Calculations on SnGeSeTe (P2<sub>1</sub>/m) (uniaxially strained by -1% along [010]) with HSE06 hybrid DFT (remark: doubtful: the step to a band edge, which was taken from another method's bands, may not hold here) yield a theoretical direct gap E<sub>g</sub>,dir of 0.888 eV.
Calculations on HfNiGe(110) (F-43m) (8.2 Å thick layer) with DFT (PBEsol) (remark: doubtful: the gap is so narrow that the bands may be crossed or inverted) yield a theoretical direct gap E<sub>g</sub>,dir of 0.267 eV.